Al$_8$Mn$_4$Gd (I4/mmm) was studied in r²SCAN, where its saturation magnetic polarisation J$_s$ equals 0.22 T and its P(E$_F$) equals -45 %.
NbVRh2In (I4mm) was studied in LAK (remark: doubtful: the average over energy may be far from the value at the Fermi level itself, and can even change the other way), where its density of states within about 0.4 eV of the Fermi energy equals 0.704 states/eV per atom.
Within r²SCAN, Al$_4$Zn$_3$PdCa$_2$ (P$\bar{4}$m2) is found to have a wavelength of the reflectance dip of 420 nm and a reflectivity at the bottom of the spectral dip of 49 %.
Within PBEsol, MnIr (P4/mmm) (+3.6% shear deformation between [110] and [001]) is found to have a mean nearest-neighbor separation of 2.550 Å, a shortest bond length from Mn to its first coordination sphere of 2.550 Å and a longest Mn–X distance (X = first-shell neighbor) of 2.660 Å.
Zr3AuAl3Si2 (P-62m) was studied in r²SCAN, where its reflectance at 450 nm equals 48 %, its reflectance at 550 nm equals 54 %, its reflectance at 633 nm equals 54 % and its reflectance at 650 nm equals 54 %.
The (110) surface of Mn2Sn3O8 (C2/m) (10.5 Å film) was studied in WC (remark: doubtful: it includes the strain energy of another functional's geometry), where its surface energy per unit area equals 1.1 J/m².
Ta$_2$CaF$_{11}$ (Ibam) was studied in r²SCAN, where its enthalpy of formation equals -3.6 eV per atom.
Within r²SCAN, layered antiperovskite Na$_4$OI$_2$ (temp. 300 K) is found to have a median MFP of heat-carrying phonons of 13 nm, a median group velocity v$_g$ of the heat carriers of 1.8 km/s and a median heat-carrier lifetime of 6.4 ps.
GaPdF$_6$ (P$\bar{1}$) (temp. 600 K) was studied in r²SCAN, where its frequency at 50% cumulative lattice thermal conductivity for 100 nm grains equals 72 cm^-1 and its frequency at 90% cumulative lattice thermal conductivity for 100 nm grains equals 176 cm^-1.
Within r²SCAN+rVV10, Zn$_3$BaSb$_3$ (P6$_3$/m) is found to have a reflectance at 450 nm of 44 %, a reflectance at 550 nm of 34 %, a reflectance at 633 nm of 30 % and a reflectance at 650 nm of 28 %.
CoB (Pnma) was studied in r²SCAN, harmonic, where its min. optical phonon freq. at Γ (DFT-r2SCAN, neg. if imag.) equals 202 cm^-1, its highest Γ-point phonon frequency without LO-TO splitting (r2SCAN) equals 735 cm^-1, its min. cell-doubling phonon freq. (r2SCAN, imaginary as negative) equals 137 cm^-1, its most negative vibrational frequency with the r2SCAN meta-GGA (0 if all frequencies are real) equals 0 cm^-1, its r²SCAN maximum phonon frequency ω$_{max}$ equals 789 cm^-1 and its phonon DOS centroid (r2SCAN) equals 418 cm^-1.
PtCu$_2$Y$_2$Ra$_3$O$_{10}$ (C2/m) was studied in r²SCAN shifted to the HSE06 gap, where its n (λ = 589 nm, E at 48° to c) equals 2.07, its refractive index n along [010] at λ = 589 nm equals 2.08 and its refractive index at 589 nm in a direction 33° from the a axis equals 2.22.
Within r²SCAN, La$_2$SiO$_4$CN$_2$ (P2$_1$/c) (temp. 300 K) is found to have a κ$_L$ of 1.4 W m-1 K-1, an isotopically pure κ$_{ph}$ of 1.4 W m-1 K-1, a κ$_L$ at 100 nm grain size of 1.3 W m-1 K-1, a thermal diffusivity α (lattice only) of 0.63 mm²/s, a volumetric heat capacity at constant volume of 2.16 MJ/(m³ K) and a heat-capacity-weighted anharmonic phonon linewidth as a percentage of frequency of 3.9.
C$_{12}$H$_{12}$Cl$_2$CuN$_4$O$_{10}$ (P$\bar{1}$) was studied in r²SCAN+rVV10 shifted to the HSE06 gap, where its RI (long-wavelength limit) equals 1.69, its high-frequency dielectric constant equals 2.86, its refractive index at 589 nm equals 1.72, its long-wavelength birefringence equals 0.288, its Δn at 589 nm equals 0.313 and its ν$_d$ equals 34.
fluor-topaz (Al$_2$SiO$_4$F$_2$) was studied in r²SCAN, where its average volume of aluminum atoms by Bader partitioning equals 3.1 Å3, its average volume of silicon atoms by Bader partitioning equals 2.8 Å3, its average volume of oxygen atoms by Bader partitioning equals 13.3 Å3 and its average volume of fluorine atoms by Bader partitioning equals 11.7 Å3.
BiAg$_3$F$_7$ (Cm) was studied in r²SCAN, where its compression modulus equals 52 GPa.